DFT results

When Co5 Fe1 (#189) is calculated with HSE06 (remark: doubtful: the cell isn't fully relaxed), the cell volume is 71.13 Å³, the number of atoms in the cell is 6 and the volume per atom is 11.85 Å³.

When C1 Hf3 N2 (#12) is calculated with PBEsol, the conventional cell volume (Z = 2) is 139.7 Å³.

We ran PBEsol on Ag1 Au1 Ba2 Sb2 (#7) and found that its cell volume V is 364.6 Å³ and its number of atoms in the cell is 12.

We ran r2SCAN on Ga1 H1 Mn3 (#99) and found that its volume of the conventional unit cell (Z = 1) is 56.15 Å³.

When Hg1 O5 Zn4 (#12) is calculated with PBEsol, the unit cell volume is 216.6 Å³, the number of formula units Z is 2 and the volume per atom is 10.83 Å³.

We ran r2SCAN+rVV10 on Cl6 Cu1 Re1 (#12) and found that its volume of the conventional unit cell is 382.1 Å³, its number of atoms in the cell is 16 and its volume per atom is 23.88 Å³.

We ran r2SCAN+rVV10 on Bi1 La1 Se2 Th1 (#62) and found that its unit cell volume (Z = 4) is 589.0 Å³.

When La2 Li1 Ni1 Sb4 (#115) is calculated with PET-OMat-S (machine-learned potential), the cell volume (8 atoms) is 200.0 Å³.